Computed values

At the r2SCAN level, Na6InSn2 (space group R-3m, #166) shows a ΔHf of -0.23 eV per atom.

According to r2SCAN, Y3RhGa3Sn2 (space group P-62m) has a PDOS(EF) of yttrium 4d orbitals per eV per atom of Y of 0.45, a PDOS(EF) of rhodium 4d orbitals per eV per atom of Rh of 0.51, a PDOS(EF) of gallium 4s orbitals per eV per atom of Ga of 0.080, a PDOS(EF) of gallium 4p orbitals per eV per atom of Ga of 0.16, a PDOS(EF) of tin 5s orbitals per eV per atom of Sn of 0.040 and a PDOS(EF) of tin 5p orbitals per eV per atom of Sn of 0.11.

According to r2SCAN, YTiO3F (space group C2/m, #12) (calculated at 600 K) has a wavenumber below which vibrational modes carry 50% of the heat current of 62 cm-1 and a wavenumber below which vibrational modes carry 90% of the heat current of 399 cm-1.

At the HSE06 level, CaMgPH (space group R-3m, #166) (under biaxial strain of -1% in the (0001) plane) shows a calculated Eg (direct) of 3.146 eV, a hole effective mass (harmonic mean over directions) of 0.410 m0, an E_strained − E_unstrained of 1.689 meV per atom and a mean in-plane stress (negative in compression) of -1.392 GPa.